DFT results

Compound & Space group & Theory & Spin part of the magnetisation [T] & expt. \\
\hline
chromium(III) oxide chloride (CrOCl) & Pmmn, no. 59 & r2SCAN+SOC & 0.74 & - \\
Ti-Fe-Ir compound Ti$_{5}$FeIr$_{6}$ & Immm, no. 71 & r2SCAN+SOC & 0.13 & - \\
Mn-Ni-Cu compound MnNi$_{2}$Cu & P4/mmm, no. 123 & r2SCAN+SOC & 1.22 & - \\
tungsten iron carbide (W$_{6}$Fe$_{6}$C) & Fd$\bar{3}$m, no. 227 & r2SCAN+SOC & 0.98 & - \\
Co-Zn compound CoZn$_{4}$ & I4/m, no. 87 & r2SCAN+SOC & 0.18 & - \\
Co-Ni-Al compound Co$_{2}$NiAl & I$\bar{4}$m2, no. 119 & r2SCAN+SOC & 0.91 & - \\
niobium manganese ruthenium boride (Nb$_{5}$MnRu$_{10}$B$_{4}$) & P4/m, no. 83 & r2SCAN+SOC & 0.13 & - \\
Fe-Co-Rh compound FeCo$_{6}$Rh & Amm2, no. 38 & r2SCAN+SOC & 1.91 & - \\
Rb2CuCl4 & Cmce & r2SCAN+SOC & 0.06 & - \\
iron arsenide (Fe$_{12}$As$_{5}$) & R32, no. 155 & r2SCAN+SOC & 1.51 & - \\
strontium cobalt antimonide (SrCo$_{2}$Sb$_{2}$) & I4/mmm, no. 139 & r2SCAN+SOC & 0.21 & - \\
Mn$_{4}$As$_{3}$P & Pmm2, no. 25 & r2SCAN+SOC & 1.25 & - \\
NbV2Co9 & P4/mmm & r2SCAN+SOC & 0.48 & - \\
Fe-Ni-Pt compound FeNi$_{3}$Pt & P$\bar{1}$, no. 2 & r2SCAN+SOC & 1.11 & - \\
Nb3Fe8Ir & P3m1 & r2SCAN+SOC & 1.33 & - \\
V-Co-Ni compound VCo$_{2}$Ni$_{8}$ & C2/m, no. 12 & r2SCAN+SOC & 0.70 & - \\
Co2In2Ga & Immm & r2SCAN+SOC & 0.33 & - \\
Fe-Rh-Pd compound Fe$_{5}$Rh$_{4}$Pd & P4/mmm, no. 123 & r2SCAN+SOC & 1.82 & - \\
Co-Ni-Rh compound Co$_{3}$Ni$_{4}$Rh$_{2}$ & C2/m, no. 12 & r2SCAN+SOC & 1.23 & - \\
Sc-Co-Sn compound Sc$_{2}$Co$_{2}$Sn & Cmmm, no. 65 & r2SCAN+SOC & 0.25 & - \\
FeCo8 & I4/mmm & r2SCAN+SOC & 2.08 & - \\
L10 FePd & P4/mmm & r2SCAN+SOC & 1.49 & FePd (L1_0, P4/mmm): saturation magnetisation 1.382 T (298 K) \\
Ni-Rh compound Ni$_{4}$Rh & I4/mmm, no. 139 & r2SCAN+SOC & 0.82 & - \\